[r²SCAN] Ni7Fe2Si3O16 (R3m): conventional cell volume (hexagonal axes) = 800.5 Å³, number of atoms in the cell = 84, volume per atom = 9.530 Å³
[r²SCAN] half-Heusler TaRhSn: conventional cell volume (12 atoms) = 233.2 Å³
[GGA-PBEsol] rhombohedral PbZrO3 (R3c): conventional cell volume (hexagonal axes) = 426.6 Å³, number of formula units Z = 6
[HSE] ZnAlSbSe (R3m): conventional cell volume (hexagonal axes) = 316.7 Å³, number of atoms in the cell = 12
[DFT-LDA] Cd3Hg3Se5Te (P3m1): conventional cell volume (Z = 1) = 350.4 Å³, volume per atom = 29.20 Å³
[RPBE] tin germanide Sn3Ge5 (Pm): conventional cell volume = 237.9 Å³, number of atoms in the cell = 8
[PET-MAD-S 1.6+D3(BJ) (machine-learned potential)] zinc-blende InP (F-43m): conventional cell volume = 202.9 Å³, number of atoms in the cell = 8
[GGA-PBEsol] α-Al4SiC4: conventional cell volume (Z = 2) = 201.9 Å³
[PBE+U] sodium chromium silver oxide NaCr6Ag2O12 (P-3): conventional cell volume = 226.2 Å³, number of formula units Z = 1
[GGA-PBEsol] calcium nickel silicide CaNiSi2 (Cmcm): conventional cell volume (16 atoms) = 262.0 Å³
[r²SCAN] titanium chromium manganese carbide Ti2CrMn2C2 (I4/mmm): conventional cell volume (Z = 2) = 165.3 Å³
[CHGNet 0.3.0 (machine-learned potential)] Al2PAs (P-4m2): conventional cell volume = 176.6 Å³, number of formula units Z = 2, volume per atom = 22.07 Å³